When SrScS2 (Imma, #74) (C2/m atomic arrangement) is calculated with AM05, the density of states within about 0.4 eV of the Fermi energy is 0.446 states/eV per atom.
When orthorhombic strontium digermanide is calculated with r²SCAN, the m*h,a is 0.17 mₑ, the hole effective mass along the b axis is 0.59 mₑ and the mh* (∥ c) is 0.64 mₑ.
When TmMn2 (P63/mmc, #194) is calculated with r²SCAN, the hyperbolic spectral bandwidth Δ(ħω) is 0.00 eV and the mean imaginary dielectric constant ε₂ due to interband transitions at wavelengths of 800 to 2500 nm is 34.
When a N atom occupying a S lattice site in ordered MgSe0.5S0.5 (R-3m, #166) is calculated with HSE (remark: further charges may be stable), the acceptor ionization energy (0/1-) is 0.04 eV and the charge-state transition level (0/1-) under the CBM is 2.85 eV.